[PET-OMat-S+D3(BJ) (machine-learned potential)] Au3NbSe3Te in R3m: cell volume V (hexagonal axes, Z = 3) = 658.7 Å³
[r²SCAN] LiMgF₃ in R3c: conventional cell volume (hexagonal axes) = 295.8 Å³, number of atoms in the cell = 30
[optPBE-vdW] BaHBrCl in Pm: unit cell volume (Z = 2) = 220.3 Å³, volume per atom = 27.54 Å³
[PBEsol] Mg₂Hg₃Zn₃S₈ in P3m1: unit cell volume = 356.3 Å³, number of formula units Z = 1